First-principles data

Calculations on CsKNiC4N4 in C2/c with DFT-r2SCAN yield a 5p orbital population per Cs atom (occupied states) of 6.0, an occupied Cs 5p band centre relative to the VBM of -6.95 eV, a 3p orbital population per K atom (occupied states) of 6.0, an occupied K 3p band centre relative to the VBM of -12.17 eV, a 3d orbital population per Ni atom (occupied states) of 8.6 and an occupied Ni 3d band centre relative to the VBM of -1.30 eV.

Calculations on MoIn2CsF8 in P-1 with r2SCAN+U yield a ΔHf of -2.69 eV atom⁻¹.